| Compound | Symmetry | Functional | Remark | Result |
|---|---|---|---|---|
| HfZr3CN3 | P3m1 | DFT-r2SCAN | - | unit cell volume (8 atoms) 97.52 Å³ |
| Y2Pd4Ga3 | Cmce | DFT-r2SCAN | - | unit cell volume 641.2 Å³; number of formula units Z 4 |
| ScRu2Si2 | I4/mmm | r²SCAN+rVV10 | - | unit cell volume 155.7 Å³; number of atoms in the cell 10 |
| NaSrCaInBr6 | R3 | DFT (LDA) | doubtful: it relaxed to a cell whose proportions differ from the given one's by over 8% | unit cell volume (hexagonal axes, Z = 3) 916.3 Å³ |
| CTe2 | Pbcn | DFT (LDA) | - | unit cell volume (12 atoms) 348.7 Å³ |
| Ag14Sb12O37 | P1 | DFT-r2SCAN | - | unit cell volume (63 atoms) 842.9 Å³ |
| In5NAs4 | Imm2 | SCAN+rVV10 | - | unit cell volume 498.8 Å³; number of formula units Z 2 |
| Sr3TaAs3O | Pnma | r²SCAN+rVV10 | - | unit cell volume 883.5 Å³; number of formula units Z 4; volume per atom 27.61 Å³ |
| La3O4 | P-3m1 | DFT-r2SCAN | - | unit cell volume (77 atoms) 1369 Å³ |
| Cr4N | Cmmm | SCAN | - | unit cell volume 102.2 Å³; number of atoms in the cell 10 |
| CsFeF6 | R-3m | DFT-PBEsol | - | unit cell volume (hexagonal axes, 24 atoms) 416.4 Å³ |
| PtBr2ClI | C2/m | PET-OMAD-S+D3(BJ) (machine-learned potential) | - | unit cell volume 490.0 Å³; number of atoms in the cell 20 |
| LuAg4Ir3(SO4)8 | C2/m | DFT-HSE06 | - | unit cell volume 1308 Å³; number of formula units Z 2 |
| La2CoAg | P2/m | PET-OMat-S (machine-learned potential) | - | unit cell volume 99.05 Å³; number of atoms in the cell 4 |
| rock-salt zirconium nitride | - | DFT-PBE | - | unit cell volume (Z = 4) 97.11 Å³ |
| lead zirconate (PbZrO3) | I4/m | MACE-MPA-0 (machine-learned potential) | - | unit cell volume (40 atoms) 727.6 Å³ |
| Cs2W3O9(TeO3) | P63 | r²SCAN+D3 | - | unit cell volume (Z = 2) 575.6 Å³; volume per atom 15.99 Å³ |
| Nb5MoN6 | P-31m | DFT-HSE06 | - | unit cell volume (Z = 1) 125.6 Å³; volume per atom 10.46 Å³ |
| Ag3Cu3Sn2 | P-6m2 | DFT-PBE | - | unit cell volume (Z = 1) 140.9 Å³ |
| manganese(III) fluoride (MnF3) | R-3 | r²SCAN+U+rVV10 | - | unit cell volume (hexagonal axes, 24 atoms) 296.9 Å³; volume per atom 12.37 Å³ |
| 1T-platinum ditelluride | - | DFT-PBE | - | unit cell volume (Z = 1) 77.84 Å³ |
| RuCuTi2 | Fm-3m | optB88-vdW | - | unit cell volume (Z = 4) 233.5 Å³ |
| MgTa2Mn | P4/nmm | DFT-r2SCAN | - | unit cell volume 1379 Å³; number of formula units Z 20; volume per atom 17.24 Å³ |
| Mg3Y6Cu2Ni | Cmmm | r²SCAN+rVV10 | - | unit cell volume 572.6 Å³; number of atoms in the cell 24 |